DFT results

Calculations on NH₄Sn(HPO₄)F (space group Pnma, orthorhombic) with r²SCAN+rVV10 yield a heat of formation of -1.48 eV/atom.

Calculations on YSbSe₄ (space group Pmn2₁, orthorhombic) with HSE06+D3 yield a heat of formation of -1.05 eV/atom.

Calculations on Y₃Sc₂Al₂N₇ (space group I4/mmm, tetragonal) with GGA-PBEsol yield a heat of formation of -1.53 eV/atom.

With GGA-PBEsol, we obtain for Ba₂AgAu (space group P3m1, trigonal) a heat of formation of -0.26 eV/atom.

Calculations on Ti₂TcBe (space group P4/mmm, tetragonal) with r²SCAN yield a heat of formation of -0.38 eV/atom.

With r²SCAN, we obtain for CaIrN (space group P4₂/mmc, tetragonal) a heat of formation of -0.75 eV/atom.

Calculations on SiS₂F₅ (space group C2/m, monoclinic) with DFT-LDA yield a heat of formation of -2.26 eV/atom.

With r²SCAN+U, we obtain for Hg₂CrPaO₆ (space group R3̄, rhombohedral) a heat of formation of -2.10 eV/atom.

With r²SCAN, we obtain for Dy₂Co₃Si₅ (space group Ibam, orthorhombic) a heat of formation of -0.72 eV/atom.

With PBEsol+D3(BJ), we obtain for Sr₆CSeCl₆ (space group P4/mmm, tetragonal) (remark: doubtful: it includes the strain energy of another functional's geometry) a heat of formation of -1.90 eV/atom.

Calculations on Fr₂OsO₂F₄ (space group C2/m, monoclinic) with r²SCAN yield a heat of formation of -2.22 eV/atom.

With r²SCAN+rVV10, we obtain for RhS2O6F2 (space group P-1) a heat of formation of -1.37 eV/atom.

With r²SCAN, we obtain for Ba₂LaTaO₆ (space group R3̄, rhombohedral) a heat of formation of -3.38 eV/atom.

With r²SCAN+D3(BJ)-ATM, we obtain for BaCaPdO₄ (space group P2/m, monoclinic) a heat of formation of -2.00 eV/atom.

Calculations on KTlNiCl₆ (space group P3̄1c, trigonal) with r²SCAN+U+rVV10 yield a heat of formation of -1.23 eV/atom.

Calculations on Hf₄GaC₂Te (space group P6̄m2, hexagonal) with r²SCAN yield a heat of formation of -0.86 eV/atom.

Calculations on TlCo₂Br₆ (space group C2/c, monoclinic) with r²SCAN+U+rVV10 yield a heat of formation of -0.59 eV/atom.

With r²SCAN+D3(BJ), we obtain for C₄H₁₂Cl₆O₄Ta₂ (space group P1̄, triclinic) a heat of formation of -0.98 eV/atom.

Calculations on SnSiGe₂ (space group P3m1, trigonal) with GGA-PBEsol yield a heat of formation of 0.08 eV/atom.

Calculations on C12H11AgF3N3O3S2 (space group P-1) with r²SCAN+rVV10 yield a heat of formation of -0.37 eV/atom.

With HSE, we obtain for Cs2Pb2O3 (space group R-3m) a heat of formation of -1.22 eV/atom.

Calculations on MgNiCo₃O₈ (space group R3̄m, rhombohedral) with r²SCAN+U yield a heat of formation of -1.28 eV/atom.

Calculations on Li5Ni4MnO10 (space group P-1) with r²SCAN+U yield a heat of formation of -1.66 eV/atom.

Calculations on Cs5SiBiAs2 (space group Pnma) with r²SCAN yield a heat of formation of -0.56 eV/atom.